Computed values

Task: estimate the r²SCAN result for Y5InAl2 in I4/mcm.
Answer: shear modulus 36.2 GPa, Young's modulus 89.4 GPa, Poisson ratio 0.24, density 4.56 g/cm³, hydrostatic bulk modulus 55.7 GPa and universal anisotropy index 0.84